r2SCAN+U run on trigonal NaFeCrF6 (P321, no. 150) finished: energy above hull = 1 meV/atom, density = 3.61 g/cm³
r2SCAN+rVV10 run on monoclinic Er(OH)2Cl (P2_1/m, no. 11), at 300 K finished: frequency below which heat is carried in 100 nm grains (50%) = 74 cm-1